Simulation summary

Ba4N2HI (R-3m, no. 166), +2.25% uniaxial strain parallel to [0001] | PBEsol | total energy per atom referenced to zero strain 2.218 meV/atom | σ (uniaxial, tension positive) 1.200 GPa
PtMnO2 (R-3m, no. 166), same cell size and shape as PtCoO2 | PBEsol+DMFT | max. long-lived d moment (PM state) 2.787 μ_B | largest instantaneous d-shell magnetic moment 3.022 μ_B
Pm-3m Pd3Sn (111)/P63/mmc Ru (0001), fit 2 | r2SCAN+rVV10 | ideal work of separation 3.58 J m⁻² | shortest nearest-neighbor distance across the interface 2.56 Å | contact potential difference -0.390 eV
Sr2RhGa6, (10-10) slab, around 10 Å in thickness, indices relative to the ordered structure's axes | vdW-DF-cx | near-Fermi-level density of states (DOS, window half-width ≈ 0.2 eV) 0.461 states/eV per atom
Cs2SrCuCl6 (I4/mmm, no. 139) | r2SCAN+rVV10 | NN Cu–Cl separation 2.31 Å | NN Sr–Cl separation 2.79 Å | NN Cs–Cl separation 3.63 Å
Tl3SbS4 (P-1, no. 2), electrons as charge carriers | HSE06+SOC | thermoelectric power (TEP) at 300 K with doping of 1e+18 per cubic centimetre -421 uV/K | thermoelectric power (TEP) at 300 K with doping of 1e+19 per cubic centimetre -230 uV/K | thermoelectric power (TEP) at 300 K with doping of 1e+20 per cubic centimetre -84 uV/K | thermoelectric power (TEP) at 300 K with doping of 1e+21 per cubic centimetre -36 uV/K
CrFe3Rh12 (P4/mmm, no. 123) | HSE06 | computed VBM–CBM gap 0.00 eV
Rb(H2SeO3)(HSeO3) (P212121, no. 19) | revTPSS | formation enthalpy -0.97 eV/atom
AgPdRhO4 (Imma, no. 74), electrons as charge carriers | r2SCAN+SOC (remark: The undoped crystal's own electrons and holes change the coefficient by 10 μV/K or more up to 10¹⁸ per cm³ at 300 K, up to 10¹⁹ at 600 K and up to 10²⁰ at 900 K, and the second set's often at heavier doping and lower temperature too. Those values hang on the gap, and on giving electrons and holes the same relaxation time. r2SCAN usually makes a gap too narrow. HSE06 gives these bands a gap of 1.21 eV) | thermoelectric power (TEP) at 600 K with doping of 1e+18 per cubic centimetre -182 uV/K | thermoelectric power (TEP) at 600 K with doping of 1e+19 per cubic centimetre -228 uV/K | thermoelectric power (TEP) at 600 K with doping of 1e+20 per cubic centimetre -246 uV/K | thermoelectric power (TEP) at 600 K with doping of 1e+21 per cubic centimetre -117 uV/K
Ba2FeNbO6 (P-3m1, no. 164) | r2SCAN+U shifted to the HSE06 gap | long-wavelength refractive index 2.17 | high-frequency dielectric constant ε∞ 4.73 | n(589 nm) 2.26 | Δn (long-wavelength limit) 0.025 | Δn(589 nm) 0.030 | Abbe no. 19
ZrCrAs2 (P-3m1) | r2SCAN | C11 172 GPa | C12 64.1 GPa | C13 73.5 GPa | C33 194 GPa | C44 103 GPa | C14 -1.6 GPa
ZnIn2SnSb4 (I-42m), holes | r2SCAN+SOC (remark: The undoped crystal's own electrons and holes change the coefficient by 10 μV/K or more up to 10¹⁹ per cm³ at 300 K, up to 10¹⁹ at 600 K and up to 10²⁰ at 900 K, and the second set's often at heavier doping and lower temperature too. Those values, of which some even have their sign reversed, hang on the gap, and on giving electrons and holes the same relaxation time. r2SCAN usually makes a gap too narrow. HSE06 gives these bands a gap of 0.22 eV) | thermoelectric power (TEP) at 900 K with doping of 1e+18 per cubic centimetre -80 uV/K | thermoelectric power (TEP) at 900 K with doping of 1e+19 per cubic centimetre -2 uV/K | thermoelectric power (TEP) at 900 K with doping of 1e+20 per cubic centimetre 164 uV/K
wurtzite GaN (P63mc), C on Ga's site next to interstitial F | HSE06 (remark: C_Ga–F_i(+2) can rearrange into a lower defect; C_Ga–F_i can rearrange into a lower defect; F_i can rearrange into a lower defect) | association energy (isolated defects minus complex) for Fermi level at the valence band maximum 1.00 eV
CaPt4Zn4 (P42/nmc, no. 137) | r2SCAN | (ρλ)_max (worst transport axis) 23.7 ×10⁻¹⁶ Ω m²
MgCaScIn (F-43m, no. 216) | SG4 | minimum optical phonon frequency ω_min at the Γ point (imaginary modes negative) 126.5 cm-1
ZnAlPS (R3m, no. 160) | mBJ | directionally averaged hole effective mass (harmonic mean) 0.472 mₑ
NaSO4 (P-1), (001) surface, 5.8 Å film | PET-OMAD-S (machine-learned potential) | surface energy γ 0.21 J m⁻²
FrCuZrSe3 (Cmcm, no. 63) | r2SCAN+rVV10 | average Bader charge of Fr 0.81 e | average Bader charge of Cu 0.34 e | average Bader charge of Zr 2.03 e | average Bader charge of Se -1.06 e
AlTe (Fm-3m, no. 225) | PBEsol | computed VBM–CBM gap 0.00 eV
Cu2Mg3(AsO4)3 (C2/c, no. 15) | r2SCAN+rVV10 | energy released on reaction with solid magnesium 4.73 eV per Mg atom | weight gain in the first step of magnesium uptake 5.9 %
Ti4NiAg (P4/mmm, no. 123) | PET-OMat-S (machine-learned potential) | Hill shear modulus 55.07 GPa | isotropic Young's modulus in the Voigt–Reuss–Hill (VRH) scheme 143.3 GPa | C11 192.9 GPa | C12 65.58 GPa | C13 100.9 GPa | C33 160.9 GPa
Sc6Ge2PSe3 (C2/m) | r2SCAN | DOS(EF) 0.20 per eV per atom
Y5Cu4Al (P4/mmm, no. 123) | PET-OMat-S (machine-learned potential) | minimum optical phonon frequency ω_min at the Γ point (imaginary modes negative) 46.41 cm-1
CaAl2As2 (R-3m, no. 166) | r2SCAN | energy above the convex hull 34 meV/atom | cohesive energy Ec 3.83 eV/atom | ρ 3.48 g/cm^3
CoPt4 (I4/mmm, no. 139) | HSE06 | near-Fermi-level density of states (DOS, window half-width ≈ 0.4 eV) 0.533 states/eV per atom | degree of spin polarisation around EF -39.43 % | largest on-site spin moment 2.445 μ_B
NaGeP (R3m, no. 160) | vdW-DF | minimum optical phonon frequency ω_min at the Γ point (imaginary modes negative) 110.2 cm-1
Cu2B2Se3S (C2) | r2SCAN | mean longitudinal optical phonon energy 52 meV
AgVO(AsO4) (P21/c, no. 14) | r2SCAN+U shifted to the HSE06 gap | long-wavelength refractive index 2.06 | high-frequency dielectric constant ε∞ 4.26 | n(589 nm) 2.14 | Δn (long-wavelength limit) 0.204 | Δn(589 nm) 0.244 | Abbe no. 15
LaCd5 (P6/mmm, no. 191), same cell size and shape as LaAg5 | HSE06 | computed VBM–CBM gap 0.00 eV
Sc2RuZn2 (I4/mmm, no. 139) | r2SCAN | modulus of rigidity 52.8 GPa | elastic modulus 135 GPa | Poisson's ratio 0.28 | ρ 6.30 g/cm^3 | hydrostatic bulk modulus 98.4 GPa | universal anisotropic index 0.83
Fm-3m Ag(100) on P-62m SrAs(10-10) | r2SCAN+rVV10 with HSE06 band edges (remark: this method failed a lab check: a barrier's change between two metals on one substrate) | n-type Schottky barrier height -0.0262 eV | p-type Schottky barrier height 0.598 eV
C7H16F3NO3S (P-1, no. 2) | r2SCAN+rVV10 shifted to the HSE06 gap | E_onset (direct absorption, α = 1/μm) 8.74 eV | computed absorption onset relative to the band gap 0.87 eV | E_onset (direct absorption, α = 10/μm) 9.21 eV | direct-transition absorption coefficient α(589 nm) 0.00 per μm | ideal solar cell efficiency for a 0.5 μm thick absorber with direct absorption only 0.0 %